| formula | symmetry | system | functional | result |
|---|---|---|---|---|
| tetragonal Sr2Ca2As2O | I4/mmm | - | r²SCAN+rVV10 shifted to the HSE06 gap | calculated E_onset − Eg 0.04 eV; energy at which direct absorption first reaches 10 per micrometre 2.87 eV; direct contribution to the absorption coefficient at 589 nm 4.3 per μm; ideal solar cell efficiency η (thickness L = 0.5 μm, direct absorption) 26.2 % |
| orthorhombic La3B2N4 | Immm | V_{N}^{0} center, N-rich growth conditions | r²SCAN | defect formation energy without geometry optimisation 3.47 eV |
| AgZnIn3 | P21/m | - | r²SCAN | interband ε2 at 3 eV 6.2; interband ε2 at 5 eV 1.7 |
| monoclinic Sr2LaTaO6 | P21/c | - | r²SCAN | mean atomic volume 15.1 A^3/atom |